First-principles data

With r2SCAN with HSE06 band edges, we obtain for the Si$_\text{O}$ defect in ferroelectric orthorhombic HfO$_2$ (site 4a at 0.13 0.43 0.36, in the growth that favours it most) (remark: further charges may be stable) a formation energy with Fermi level at valence band top (charge +4) of -8.50 eV, a formation energy with Fermi level at valence band top (charge +3) of -4.83 eV, a formation energy with Fermi level at valence band top (charge +1) of 2.07 eV, a formation energy with Fermi level at valence band top (charge 0) of 5.98 eV, a formation energy with Fermi level at valence band top (charge -1) of 10.61 eV and a formation energy with Fermi level at valence band top (charge -2) of 15.13 eV.
With r2SCAN with HSE06 band edges, we obtain for the N$_\text{Se}$ defect in Cu$_3$Ga$_3$SiSe$_8$ (P$\bar{4}$) (site 4h at 0.25 0.25 0.39, in the growth that favours it most) (remark: further charges may be stable) a formation energy with Fermi level at valence band top (charge 0) of 2.77 eV and a formation energy with Fermi level at valence band top (charge -1) of 3.15 eV.